First-principles data

r2SCAN predicts that Pd4P5S3 (P21, monoclinic) has a shear modulus μ of 44 GPa and a Young's modulus (Y) of 114 GPa.

r2SCAN gives AlWO4 (I41md, tetragonal) a shear modulus μ of 127 GPa and a Young's modulus (Y) of 325 GPa.

r²SCAN+U gives Sr4CoNbO8 (Cmmm, orthorhombic) a shear modulus μ of 82.8 GPa, a Young's modulus (Y) of 208 GPa, a Poisson's ratio of 0.25, a density of 5.57 g/cm^3, a bulk modulus under hydrostatic loading of 140 GPa and a universal anisotropy index A^U of 0.12.

PBEsol gives SrAu2Zn3 (P6/mmm, hexagonal) a shear modulus μ of 32 GPa and a Young's modulus (Y) of 85 GPa.

r²SCAN+rVV10 gives Cu3VS4 (I-42m, tetragonal) a shear modulus μ of 23 GPa and a Young's modulus (Y) of 65 GPa.

r2SCAN predicts that La4ZnSn3 (Pmm2, orthorhombic) has a shear modulus μ of 30.3 GPa, a Young's modulus (Y) of 76.9 GPa, a Poisson's ratio of 0.27, a density of 6.45 g/cm^3, a bulk modulus under hydrostatic loading of 55.3 GPa and a universal anisotropy index A^U of 0.81.

r2SCAN gives Ce2WC2 (P42/mnm) a shear modulus μ of 68.4 GPa, a Young's modulus (Y) of 173 GPa, a Poisson's ratio of 0.26, a density of 9.65 g/cm^3, a bulk modulus under hydrostatic loading of 122 GPa and a universal anisotropy index A^U of 0.18.

r²SCAN+U predicts that NiTi7V7O24(PO4) (P1, triclinic) has a shear modulus μ of 58 GPa and a Young's modulus (Y) of 151 GPa.

r²SCAN+rVV10 predicts that BaSn2Sb2 (R-3m) has a shear modulus μ of 26.9 GPa, a Young's modulus (Y) of 65.5 GPa, a Poisson's ratio of 0.22, a density of 6.05 g/cm^3, a bulk modulus under hydrostatic loading of 38.2 GPa and a universal anisotropy index A^U of 1.6.

r2SCAN gives Y8Zn2In (C2/m, monoclinic) a shear modulus μ of 29.1 GPa, a Young's modulus (Y) of 72.8 GPa, a Poisson's ratio of 0.25, a density of 5.17 g/cm^3, a bulk modulus under hydrostatic loading of 48.8 GPa and a universal anisotropy index A^U of 0.72.

r2SCAN gives Ga6MoO12 (R-3, rhombohedral) a shear modulus μ of 88 GPa and a Young's modulus (Y) of 234 GPa.

r2SCAN predicts that HfTiCu (P63/mmc) has a shear modulus μ of 39 GPa and a Young's modulus (Y) of 106 GPa.